First-principles data

Calculations on CuCr2O4 (I41/amd) with r²SCAN+U yield a free path beyond which half of the heat is carried at 300 K by the Boltzmann equation in r2SCAN+U of 18.1 nm and a share of the heat-carrying phonons' scattering that is by four-phonon collisions at 300 K by the Boltzmann equation in r2SCAN+U of 16.0 %.